DFT-r2SCAN run on Zr3Se in I-4 finished: hull distance = 16 meV/atom, E_coh per atom = 5.68 eV atom⁻¹, Fermi-level density of states = 0.72 per eV per atom, bare linear specific-heat coefficient γb = 6.76 mJ/(mol K²), mass density = 7.05 g cm⁻³